{"compound": "PbBi2", "space_group": "P-3m1, #164", "method": "r2SCAN+rVV10", "density [g/cm³]": 10.35, "energy above competing phases [meV/atom]": 74, "cohesive energy [eV/atom]": 2.66, "states at Fermi level [per eV per atom]": 0.63}
{"compound": "amorphous Si51Al39Ti10 oxide", "method": "a learned potential", "density [g/cm³]": 2.480, "number density [atoms/nm³]": 71.622, "mean coordination of the cations": 4.175}
{"compound": "Cu3Au-type MgPt3", "method": "PBEsol", "density [g/cm³]": 16.93, "energy above competing phases [meV/atom]": -45, "states at Fermi level [per eV per atom]": 0.92}
{"compound": "Ba4Zn6TlSiSn8", "space_group": "I-42m, #121", "method": "r2SCAN", "density [g/cm³]": 6.628, "mean distance to the nearest neighbour [Å]": 2.930, "mean distance from the Si site to its 4 nearest neighbours [Å]": 2.705}
{"compound": "amorphous Sn60In40 oxide", "method": "r2SCAN+rVV10", "remark": "a learned potential made the glass", "density [g/cm³]": 6.664, "Young's modulus [GPa]": 118.088, "mean coordination of the cations": 5.805, "mean bond length [Å]": 2.104, "formation energy [eV/atom]": -1.763}
{"compound": "ordered GaTiTa0.5Nb0.5O6", "space_group": "Cmm2, #35", "method": "r2SCAN+rVV10", "density [g/cm³]": 6.08, "energy above competing phases [meV/atom]": 28, "cohesive energy [eV/atom]": 6.48}
{"compound": "Mn2Sc2S5", "space_group": "P2/c, #13", "method": "r2SCAN+rVV10", "density [g/cm³]": 3.14, "energy above competing phases [meV/atom]": 118, "cohesive energy [eV/atom]": 5.03}
{"compound": "Cs2Au6Br", "space_group": "P-3, #147", "method": "optB86b-vdW", "density [g/cm³]": 9.31, "states at Fermi level [per eV per atom]": 0.20}
{"compound": "ZrTi2C", "space_group": "R-3m, #166", "method": "r2SCAN", "density [g/cm³]": 5.28, "energy above competing phases [meV/atom]": 30, "cohesive energy [eV/atom]": 6.20, "states at Fermi level [per eV per atom]": 0.56}
{"compound": "W4Ni3", "space_group": "P6/mmm, #191", "method": "r2SCAN", "density [g/cm³]": 16.12, "mean distance to the nearest neighbour [Å]": 2.472, "lattice constant a [Å]": 4.726, "lattice constant c [Å]": 4.854, "mean distance from the W site to its first shell of neighbours [Å]": 2.809}
{"compound": "CaAl2HfO6", "space_group": "P21/m, #11", "method": "r2SCAN", "density [g/cm³]": 6.25, "energy above competing phases [meV/atom]": 45, "cohesive energy [eV/atom]": 6.71}
{"compound": "CoSbTe", "space_group": "Pmn21", "method": "r2SCAN", "density [g/cm³]": 8.16, "energy above competing phases [meV/atom]": -21, "cohesive energy [eV/atom]": 3.36, "states at Fermi level [per eV per atom]": 0.22, "experiment": "CoSbTe (marcasite type, Pnnm): density = 8.11 g/cm³ (298 K, X-ray density)"}